Calculated properties

Tl2LaClF4 (space group P4/mmm) | r²SCANh | mean atomic volume: 20.9 Å³/atom
SrCuSb (space group P63/mmc), +2% (0001) biaxial strain | PET-MAD-S 1.6 (machine-learned potential) | mean atomic volume: 26.8 Å³/atom
Na2Ca2I3Br3 (space group R3) | r²SCAN | mean atomic volume: 35.2 Å³/atom
RbKCu2H4 (space group Imm2) | r²SCAN | mean atomic volume: 16.5 Å³/atom